With r2SCAN + SOC, we obtain for free carriers (electrons) in NbAu3Te2Se2 (space group #35) (remark: The undoped crystal's own electrons and holes change the coefficient by 10 μV/K or more up to 10¹⁸ per cm³ at 900 K, and the second set's often at heavier doping and lower temperature too. Those values hang on the gap, and on giving electrons and holes the same relaxation time. r2SCAN usually makes a gap too narrow. HSE06 gives these bands a gap of 1.46 eV) a Seebeck coefficient at 600 K and a carrier concentration of 1e+18 cm⁻³ of -643 μV K⁻¹, a Seebeck coefficient at 600 K and a carrier concentration of 1e+19 cm⁻³ of -448 μV K⁻¹, a Seebeck coefficient at 600 K and a carrier concentration of 1e+20 cm⁻³ of -273 μV K⁻¹ and a Seebeck coefficient at 600 K and a carrier concentration of 1e+21 cm⁻³ of -135 μV K⁻¹.

With DFT-HSE06, we obtain for the (010) surface of Bi2Ca3NaH (space group #71) (slab thickness = 9.4 Å) a computed band gap Eg of 0.95 eV.

With r2SCAN+rVV10, we obtain for BeCdTe2 (space group #31) a K0 of 49 GPa.

Calculations on β-gallium sesquioxide (space group #12) with DFT-HSE06 yield a computed smallest direct band-gap energy Eg,dir of 4.17 eV, a volumetric mass density of 5.91 g/cc and an E_hull (compound itself excluded from the hull) of -315 meV atom⁻¹. In experiments on it, the smallest direct gap is 4.9 eV (β, ARPES) and the density is 5.88 g/cm³ (β, X-ray density).